Computed values

## CaCuSb$_2$ (P4/nmm)
DFT-r2SCAN results
ħω_p: 4.70 eV
√⟨v_F²⟩: 6.89 ×10⁵ m/s
ρ$_0$ × λ: 17.0 ×10⁻¹⁶ Ω m²
minimum plasma energy ħω_p: 2.57 eV
Drude plasma energy (maximum over directions): 5.46 eV
product of bulk resistivity and mean free path (ρ$_{0λ}$) along the optimal axis: 13.0 ×10⁻¹⁶ Ω m²

## Fe$_3$Rh (Fm-3m)
DFT-r2SCAN results
enthalpy of formation: -0.14 eV/atom

## NaMg$_4$PAs$_2$ (P4/mmm)
optPBE-vdW results
remark: doubtful
harmonic mean of the directional hole effective masses: 0.493 m0

## Mg$_3$Ag$_3$In$_2$ (Pmmn)
DFT-r2SCAN results
reflectivity at 450 nm: 79 %
reflectivity at 550 nm: 77 %
reflectivity at 633 nm: 74 %
reflectivity at 650 nm: 73 %

## Pt$_2$B (P6$_3$/mmc)
DFT-r2SCAN results
mean atomic volume: 12.8 Å3/atom

## Cu$_2$AsO$_4$ (I4$_1$/amd)
DFT-r2SCAN results
J$_s$: 0.15 T
spin polarization at the Fermi level: -100 %

## CuAl (C2/m)
DFT-r2SCAN results
absolute value of eQV_zz/h at the aluminum nucleus: 1.74 MHz
highest Al NQR frequency: 0.521 MHz

## La$_2$PdPt$_3$Sn$_4$ (P-4m2)
DFT-r2SCAN results
optical absorption per unit volume of a small spherical particle in water between 400 and 700 nm: 22 μm²/μm³
optical absorption per unit volume of a small spherical particle in water between 700 and 1350 nm: 7.2 μm²/μm³

## Sc$_3$Pd$_2$PtGa$_3$ (P-62m)
DFT-r2SCAN results
DOS at the Fermi level (SOC included): 0.74 per eV per atom

## Ti$_2$Cu$_6$B (Fm-3m)
PET-OMat-S (machine-learned potential) results
remark: without LO-TO splitting
top zone-centre optical mode: 550 cm⁻¹

## Cu$_2$ZnGeTe$_3$S (Cm), F on the Te site ($\mathrm{F_{Te}}$), site 2a at 0.61 0 0.2, in the growth that favours it most
r2SCAN+rVV10 with HSE06 band edges results
defect formation energy of the +1 charge state for E$_F$ at the valence band edge: 1.30 eV
defect formation energy of the -1 charge state for E$_F$ at the valence band edge: 1.74 eV

## Mg$_4$P$_6$N$_{12}$Se (I-43m)
DFT-r2SCAN results
c$_V$(298 K): 0.632 J/g·K

## LaAg (Cmcm)
DFT-r2SCAN results
interband part of Im ε(ω) at a photon energy of 3 eV: 7.6
interband part of Im ε(ω) at a photon energy of 5 eV: 3.8

## Y$_7$BCl$_{12}$ (R-3)
DFT-HSE06 results
maximum absolute site-projected moment within Y spheres: 0.13 μ_B

## RbZn(HSeO3)2Br (P2/c), at 300 K
DFT-r2SCAN results
100 × F$_{cubic}$/F$_{harmonic}$ at classical thermal displacements: 17

## Ca6SnO8 (Fm-3m), self-trapped electron
DFT-r2SCAN results
remark: no self-trapped carrier was found
self-trapping energy: 0.00 eV

## CeZnIn (P6$_3$/mmc)
DFT-r2SCAN results
absolute value of eQV_zz/h at the indium nucleus: 111 MHz
highest In NQR frequency: 18.5 MHz

## orthorhombic B₄CuO₇ (Cmcm, No. 63)
r2SCAN+U+rVV10 results
enthalpy of formation: -2.35 eV/atom

## Sr$_4$Te$_3$ (R-3m), -2.4% uniaxial strain along [1-100]
r2SCAN+D3(BJ)-ATM results
E$_{strain}$: 2.786 meV/atom
σ$_{uniaxial}$ (tensile > 0): -0.909 GPa

## BaLaAgSeS$_2$ (Cmcm), electrons as charge carriers
HSE06 + SOC results
(S²σ/τ)_max at T = 300 K: 4.3 ×10¹⁰ W/(m K² s)
(S²σ/τ)_max at T = 600 K: 12 ×10¹⁰ W/(m K² s)
(S²σ/τ)_max at T = 900 K: 21 ×10¹⁰ W/(m K² s)

## NiAl$_5$ (P-3m1)
DFT-r2SCAN results
a-axis lattice constant: 2.800 Å
c-axis lattice parameter: 12.99 Å
density: 3.646 g/cm3
mean NN distance: 2.629 Å
minimum distance between any two atoms: 2.458 Å

## MgCo2(PO4)2 (P21/c), at 300 K
r2SCAN+U results
median heat-carrier MFP: 22 nm
thermal-conductivity-weighted median phonon group velocity: 2.9 km/s
median heat-carrier lifetime: 7.1 ps

## alpha-Al$_2$O$_3$ (R-3c), C on the O site next to Zr on the Al site ($\mathrm{C_{O}}$–$\mathrm{Zr_{Al}}$)
PBE0 results
remark: C_O–Zr_Al(-3) has rearranged away from the named sites; the host may rearrange around C_O–Zr_Al(-3)
binding energy (energy released on pairing) for $\mathrm{C_{O}}$′′ + $\mathrm{Zr_{Al}}$′ ⇌ ($\mathrm{C_{O}}$-$\mathrm{Zr_{Al}}$)′′′: 0.09 eV

## Ca$_3$Au$_2$Zn (P4/mmm)
DFT-r2SCAN results
DOS at the Fermi level (SOC included): 0.53 per eV per atom